Calculated properties

Q: What does r2SCAN give for orthorhombic Sr₅CaAg₆ (Immm, no. 71)?
A: The nearest neighbours (Ca–Ag) is 3.23 Å and the nearest neighbours (Sr–Ag) is 3.29 Å.

Q: What does r²SCAN+rVV10 give for monoclinic CrPSe₂S₂ (C2/m, no. 12)?
A: The nearest neighbours (P–S) is 2.03 Å, the nearest neighbours (P–Se) is 2.24 Å and the nearest neighbours (Cr–S) is 2.40 Å.

Q: What does r²SCAN+rVV10 give for 1T-titanium diselenide (P-3m1, no. 164)?
A: The nearest neighbours (Ti–Se) is 2.55 Å.

Task: estimate the r2SCAN result for cubic MgRhSb (F-43m, no. 216).
Answer: nearest neighbours (Mg–Rh) 2.69 Å and nearest neighbours (Rh–Sb) 2.69 Å

Q: What does r²SCAN+rVV10 give for monoclinic C₂₄H₂₂Cl₆N₆O₄Zn (C2, no. 5)?
A: The nearest neighbours (C–H) is 1.08 Å, the nearest neighbours (C–N) is 1.31 Å, the nearest neighbours (C–C) is 1.38 Å, the nearest neighbours (C–O) is 1.41 Å, the nearest neighbours (C–Cl) is 1.73 Å and the nearest neighbours (Zn–N) is 2.02 Å.

Q: What does r²SCAN+rVV10 give for BaPb2O2Te (P21/m)?
A: The nearest neighbours (Pb–O) is 2.19 Å, the nearest neighbours (Ba–O) is 2.64 Å and the nearest neighbours (Pb–Te) is 3.08 Å.

Task: estimate the r2SCAN result for La3Ni7Ge4 (C2/m).
Answer: nearest neighbours (Ni–Ge) 2.32 Å and nearest neighbours (La–Ni) 2.90 Å

Q: What does r2SCAN give for Ni12Pt2Ge7 (P-6)?
A: The nearest neighbours (Ni–Ge) is 2.29 Å and the nearest neighbours (Pt–Ge) is 2.72 Å.

Task: estimate the r2SCAN result for orthorhombic CuZn₅ (Pmma, no. 51).
Answer: nearest neighbours (Cu–Zn) 2.59 Å and nearest neighbours (Zn–Zn) 2.61 Å

Task: estimate the r2SCAN result for Ac2CuOsO8 (P-1).
Answer: nearest neighbours (Os–O) 1.82 Å, nearest neighbours (Cu–O) 1.87 Å and nearest neighbours (Ac–O) 2.47 Å

Task: estimate the r²SCAN+U result for orthorhombic Li₆FeF₈ (Immm, no. 71).
Answer: nearest neighbours (Fe–F) 2.01 Å and nearest neighbours (Li–F) 2.02 Å

Task: estimate the r²SCAN+U result for La2NiO4 (I4/mmm).
Answer: nearest neighbours (Ni–O) 1.94 Å and nearest neighbours (La–O) 2.33 Å